First-principles data

formula, symmetry, case, theory, remark, result
wurtzite gallium(III) nitride, -, "Br_i migration, -1 charge state", DFT-HSE06, this method missed its lab check, energy barrier for migration in three dimensions 1.32 eV
corundum aluminium oxide, -, "F_i migration, -1 charge state", RPA+ on r2SCAN's orbitals, this method missed its lab check, energy barrier for migration in three dimensions 2.45 eV
inverse Heusler CoFe2Ge, -, "vacancy-mediated Fe self-diffusion, path: the easiest", r2SCAN on a learned potential's paths, -, activation energy for migration 1.02 eV
zinc-blende cadmium(II) telluride, -, "Mo_i migration, +1 charge state, unpaired electrons: 5", DFT-HSE06, this method missed its lab check, energy barrier for migration in three dimensions 0.24 eV
LaAlO3, R-3c, "Sn migration by the interstitial mechanism, rhombohedral, charge 0", DFT-HSE06, "r2SCAN's barrier changed by -0.60 eV from the smaller supercell to the larger, so it may not be converged in the cell's size", 3D migration energy barrier Em 1.81 eV
alpha-silver gallate, R-3m, "Ag_i migration, ion charge: 1, path: the easiest", r2SCAN on a learned potential's paths, -, activation energy for migration 0.06 eV
SiC, P63mc, "Co migration by the interstitial mechanism, 4H, charge +1, unpaired electrons: 2", DFT-r2SCAN, -, energy barrier for migration within the (0 0 1) plane 1.98 eV; upper-bound migration barrier for 3D percolation 2.52 eV
ordered crystalline indium gallium zinc oxide, -, "Li_i migration, +1 charge state", DFT-r2SCAN, this method missed its lab check, migration barrier along [0 1 0] 0.35 eV
GaAs, -, "Br migration by the interstitial mechanism, zinc-blende, charge -1", DFT-HSE06, not checked against measurements, energy barrier for migration in three dimensions 0.84 eV
K2Ag2GeS4, Fddd, "Ag migration by the vacancy mechanism, charge: 1, path: the easiest", r2SCAN on a learned potential's paths, -, activation energy for migration 0.90 eV
bulk 2H-tungsten disulphide, -, "K_i migration, +1 charge state", DFT-HSE06, "r2SCAN's barrier changed by -0.36 eV from the smaller supercell to the larger, so it may not be converged in the cell's size", energy barrier for migration within the (0 0 1) plane 1.47 eV
rhombohedral yttrium oxide fluoride, -, "Ca_i migration, +2 charge state", DFT-r2SCAN, "In r2SCAN the search met a form with two or more host atoms on other elements' sites, 2.2 eV under the path's top", 3D migration energy barrier Em 3.85 eV
rhombohedral lithium metatantalate, -, "La_i migration, +3 charge state", DFT-HSE06, -, energy barrier for migration within the (0 0 1) plane 4.97 eV
zinc-blende ZnTe, -, "Sn_i migration, +2 charge state", DFT-HSE06, this method missed its lab check, energy barrier for migration in three dimensions 1.00 eV
zinc-blende aluminium arsenide, -, "Zn_i migration, neutral", DFT-r2SCAN, -, energy barrier for migration in three dimensions 1.04 eV
HfSiO4, I41/amd, "Mn migration by the interstitial mechanism, zircon-type, charge +3, unpaired electrons: 4", DFT-r2SCAN, -, migration barrier along [0 0 1] 0.72 eV; upper-bound migration barrier for 3D percolation 1.75 eV